HSE06 + spin-orbit coupling run on CdSiAsP (I212121, no. 24) finished: undoped Seebeck coefficient with scattering by density of states (900 K) = -701 μV/K
DFT-r2SCAN run on La4RhAg3 (P4/mmm, no. 123) finished: states at the Fermi level per eV per atom of its element (La 5d) = 1.13, states at the Fermi level per eV per atom of its element (La 4f) = 0.12, states at the Fermi level per eV per atom of its element (Rh 4d) = 0.34, states at the Fermi level per eV per atom of its element (Ag 4d) = 0.078
DFT-r2SCAN run on Ti2Ni9Sb (P4/mmm) finished: resistivity times mean free path along worst axis = 51.1 ×10⁻¹⁶ Ω m²
DFT-r2SCAN run on Ti2Cr3Co (R-3m, no. 166) finished: interband ε2 (0.5 eV) = 52, interband ε2 (0.75 eV) = 47, interband ε2 (1 eV) = 50, interband ε2 (1.25 eV) = 41, interband ε2 (1.5 eV) = 38, interband ε2 (2 eV) = 32
DFT-r2SCAN run on NpNiSn (Pnma, no. 62) finished: density = 11 g/cm³
DFT-PBEsol run on BeOsSi (I4mm) finished: volume = 11.3 Å³/atom
DFT-r2SCAN run on BaMgGaGe2 (I-4m2, no. 119) finished: states at the Fermi level per eV per atom of its element (Ba 5d) = 0.35, states at the Fermi level per eV per atom of its element (Ga 4s) = 0.099, states at the Fermi level per eV per atom of its element (Ga 4p) = 0.25, states at the Fermi level per eV per atom of its element (Ge 4s) = 0.068, states at the Fermi level per eV per atom of its element (Ge 4p) = 0.52
DFT-r2SCAN run on NiV2S4 (C2/m) finished: energy of formation = -1.02 eV/atom